Formula & Symmetry & Method & Remark & Calculated energy band gap [eV] \\
\hline
HoBi2O4Cl & P4/mmm & HSE06 & 4f levels left out & 2.39 \\